Simulation summary

La6GeS4 (space group Cmcm, orthorhombic) by r²SCAN+rVV10 → E_above_hull 36 meV/atom, cohesive energy Ec 5.76 eV atom⁻¹, density of states at the Fermi energy 0.66 per eV per atom, band-structure Sommerfeld coefficient γ_band 17.1 mJ/(mol K²), crystal density 5.71 g/cc
AuRhBaP (space group P4/nmm, tetragonal) by r2SCAN → E_above_hull 70 meV/atom, cohesive energy Ec 4.50 eV atom⁻¹, density of states at the Fermi energy 0.49 per eV per atom, band-structure Sommerfeld coefficient γ_band 4.64 mJ/(mol K²), crystal density 8.60 g/cc, SOC-corrected formation energy -0.921 eV atom⁻¹
La3Ag2Si4 (space group C2/m) by r2SCAN → E_above_hull 4 meV/atom, cohesive energy Ec 4.72 eV atom⁻¹, density of states at the Fermi energy 0.51 per eV per atom, band-structure Sommerfeld coefficient γ_band 10.89 mJ/(mol K²), crystal density 5.97 g/cc
Au3In with Sb on 1 of 6 In sites by r2SCAN → volumetric change from elements to compound -6.86 %, formation enthalpy ΔHf -0.1008 eV/atom, energy relative to competing phases 0.0219 eV/atom
Ni21Ce2B6 (space group Fm-3m, cubic) by r2SCAN → E_above_hull 13 meV/atom, cohesive energy Ec 5.24 eV atom⁻¹, density of states at the Fermi energy 0.75 per eV per atom, band-structure Sommerfeld coefficient γ_band 51.0 mJ/(mol K²), crystal density 8.80 g/cc
Al3Zr2Mg (space group R-3m, rhombohedral) by r2SCAN → E_above_hull 60 meV/atom, cohesive energy Ec 4.40 eV atom⁻¹, density of states at the Fermi energy 0.46 per eV per atom, band-structure Sommerfeld coefficient γ_band 6.48 mJ/(mol K²), crystal density 4.30 g/cc
Ce4BaS8 (space group C2/m, monoclinic) by r²SCAN+rVV10 → E_above_hull 141 meV/atom, cohesive energy Ec 5.56 eV atom⁻¹, density of states at the Fermi energy 1.58 per eV per atom, band-structure Sommerfeld coefficient γ_band 48.4 mJ/(mol K²), crystal density 3.69 g/cc
Zn4MgO5 (space group C2/m, monoclinic), element: O by r²SCAN, harmonic → upper edge divided by lower edge of the lowest-frequency gap in the r2SCAN phonon spectrum (set to 1 without a gap) 1, r2SCAN zero-point vibrational energy 54.9 meV/atom, r2SCAN vibrational entropy at 298 K 214 J/(mol K), average vibrational frequency of O (r2SCAN) 383 cm-1, mean force constant of O (r2SCAN) 149 N/m, RMS displacement of O along one axis at 0 K (r2SCAN) 0.0555 Å
CsAuC2 (space group P4/mmm) by r2SCAN → 50 K vibrational entropy 42.4 J/(mol K), 100 K vibrational entropy 75.6 J/(mol K), 200 K vibrational entropy 119.2 J/(mol K), 298 K vibrational entropy 149.6 J/(mol K), 600 K vibrational entropy 209.2 J/(mol K), 1000 K vibrational entropy 256.4 J/(mol K)
Bi2GaIn6 (space group C2/m, monoclinic) by r²SCAN+rVV10 → E_above_hull 67 meV/atom, cohesive energy Ec 2.62 eV atom⁻¹, density of states at the Fermi energy 0.44 per eV per atom, band-structure Sommerfeld coefficient γ_band 9.27 mJ/(mol K²), crystal density 8.01 g/cc, SOC-corrected formation energy 0.049 eV atom⁻¹
Mo2TaSe6 (space group C2/m, monoclinic) by r²SCAN+rVV10 → E_above_hull 97 meV/atom, cohesive energy Ec 4.78 eV atom⁻¹, density of states at the Fermi energy 0.15 per eV per atom, band-structure Sommerfeld coefficient γ_band 3.24 mJ/(mol K²), crystal density 7.12 g/cc, SOC-corrected formation energy -0.721 eV atom⁻¹
AlZnIrLa (space group R3m, rhombohedral) by r2SCAN → E_above_hull 68 meV/atom, cohesive energy Ec 4.72 eV atom⁻¹, density of states at the Fermi energy 0.48 per eV per atom, band-structure Sommerfeld coefficient γ_band 4.56 mJ/(mol K²), crystal density 8.30 g/cc, SOC-corrected formation energy -0.680 eV atom⁻¹